Compound	Symmetry	Theory	Result
LiBH3	C2/m	the RPA on formation and cohesion (on r²SCAN's orbitals)	cohesive energy by the RPA 3.15 eV per atom; formation energy by the RPA -0.353 eV per atom
ZrSbSe	Immm	the RPA on formation and cohesion (on r²SCAN's orbitals)	cohesive energy by the RPA 4.76 eV per atom
Ruddlesden–Popper Zr2Ba3O7	-	the RPA on formation and cohesion (on r²SCAN's orbitals)	cohesive energy by the RPA 6.35 eV per atom
Ca3AsP	R3c	the RPA on formation and cohesion (on r²SCAN's orbitals)	cohesive energy by the RPA 3.39 eV per atom
Ba2MgSi2O7	P-421m	the RPA on formation and cohesion (on r²SCAN's orbitals)	cohesive energy by the RPA 5.86 eV per atom; formation energy by the RPA -3.27 eV per atom
CaGa2Ge2	P-3m1	the RPA on formation and cohesion (on r²SCAN's orbitals)	cohesive energy by the RPA 3.27 eV per atom; formation energy by the RPA -0.322 eV per atom
Tc3Os	P63/mmc	the RPA on formation and cohesion (on r²SCAN's orbitals)	cohesive energy by the RPA 7.44 eV per atom; formation energy by the RPA -0.068 eV per atom